First-principles data

compound; space group; theory; result
Ni3AlO6; P-3m1; r2SCAN+U; "unit cell volume (40 atoms) 395.2 Å³; volume per atom 9.880 Å³"
AgAuSn8; C222; DFT-r2SCAN; "unit cell volume 511.5 Å³; number of formula units Z 2; volume per atom 25.57 Å³"
Sn3S2Se; P-3m1; DFT-PBE; unit cell volume (Z = 1) 155.5 Å³
SnHgSeTe; P4/mmm, tetragonal; DFT-PBEsol; "unit cell volume 106.8 Å³; number of atoms in the cell 4"
TiLi3RbS4; P-43m, cubic; HSEsol; unit cell volume (Z = 1) 232.4 Å³
Tl4Ga4S6TeSe; Cm; DFT-PBEsol; unit cell volume (32 atoms) 751.4 Å³
NiCoGeSi3; R3m, rhombohedral; vdW-DF-C09; unit cell volume (hexagonal axes, 18 atoms) 243.4 Å³
Cu3Ca3SbPAs; P-6, hexagonal; MACE-MPA-0 (machine-learned potential); unit cell volume (9 atoms) 179.5 Å³
HgCdSTe; R3m, rhombohedral; Stillinger-Weber (force field); "unit cell volume (hexagonal axes) 349.4 Å³; number of formula units Z 3"
Sc4Y; I4/m, tetragonal; DFT (LDA); unit cell volume (Z = 2) 238.3 Å³
cubic ZrO2; -; mBEEF; "unit cell volume 131.8 Å³; number of formula units Z 4; volume per atom 10.99 Å³"
SnScAuS3; Cmcm, orthorhombic; DFT-r2SCAN; "unit cell volume 537.8 Å³; number of formula units Z 4"